First-principles data

At the r2SCAN+rVV10 level, Rb2ZnI4 (P2_1/m, #11) (remark: has imaginary modes; without LO-TO splitting) shows a highest phonon wavenumber at q = 0 (without LO–TO splitting) of 187 cm-1.
At the r2SCAN+rVV10 level, C4H24B2MgN4 (P2_12_12, #18) shows a number of 2p electrons per nitrogen atom in filled states of 4.1, a band center ε_2p − E_VBM of occupied N states of -3.89 eV, a number of 1s electrons per hydrogen atom in filled states of 0.7, a band center ε_1s − E_VBM of occupied H states of -3.48 eV, a number of 2p electrons per boron atom in filled states of 2.9 and a band center ε_2p − E_VBM of occupied B states of -0.80 eV.
According to r2SCAN+rVV10, NiV2Te6 (C2/m, #12) has a magnitude of the spin contribution to the vanadium magnetic moment in the presence of SOC of 0.83 Bohr magnetons.
According to r2SCAN meta-GGA, KC4O2F2 (P2/c, #13) has a C–O nearest-neighbor distance of 1.25 Å, a C–F nearest-neighbor distance of 1.34 Å, a first-neighbor distance r(C–C) of 1.38 Å and a K–O nearest-neighbor distance of 2.70 Å.